DFT results

At the DFT (PBEsol) level, orthorhombic C4TiV3 in Pmm2, no. 25 (remark: without LO-TO splitting) shows a highest-frequency Γ mode without LO–TO splitting of 709 1/cm.
At the DFT (r2SCAN) level, triclinic Rb2Cu(H2P2O7)2·2H2O in P-1, no. 2 (remark: without LO-TO splitting) shows a highest-frequency Γ mode without LO–TO splitting of 3596 1/cm.